{"compound": "HgGaTe₂", "space_group": "R-3m", "method": "r2SCAN", "cell volume V (hexagonal axes, 12 atoms) [Å³]": 319.2}
{"compound": "vacancy-ordered double perovskite Cs₂SnCl₆", "method": "r2SCAN", "cell volume V (36 atoms) [Å³]": 1143}
{"compound": "YGa₄ScN₆", "space_group": "C2/m", "method": "PBEsol", "cell volume V [Å³]": 255.4, "number of formula units Z": 2, "volume per atom [Å³]": 10.64}
{"compound": "SbTeSe", "space_group": "C2/m", "method": "PBEsol", "cell volume V (Z = 4) [Å³]": 351.1, "volume per atom [Å³]": 29.26}
{"compound": "CaPd₃Si₂", "space_group": "P6/mmm", "method": "r2SCAN", "cell volume V [Å³]": 102.2, "number of atoms in the cell": 6}
{"compound": "TlPb₂O₂Br", "space_group": "P4/nmm", "method": "HSE06+D3", "cell volume V (12 atoms) [Å³]": 274.6}
{"compound": "AgZn₂AlSe₄", "space_group": "I-42m", "method": "PBEsol", "cell volume V (Z = 2) [Å³]": 371.2, "volume per atom [Å³]": 23.20}
{"compound": "RbInBiH", "space_group": "P3m1", "method": "r2SCAN", "cell volume V (Z = 1) [Å³]": 124.7, "volume per atom [Å³]": 31.18}